Simulation summary

At the r2SCAN level, FeSiTi (Pnma) shows a total magnetic moment per atom of 0.7 μB per atom. According to r2SCAN, a-Ge31As38Se31 (at.%) (remark: a learned potential made the glass) has a low-frequency dielectric constant of 15.608. At the r2SCAN level, a neutral Sn vacancy in La3Sn5 (Cmcm) (site 8f at 0 0.18 0.55, Sn-rich) shows an unrelaxed E_form of 0.77 eV. At the LDA level, Ti2WNi (Fm-3m) (+1.5% uniaxial strain along [001]) shows a calculated band gap of 0.0 eV.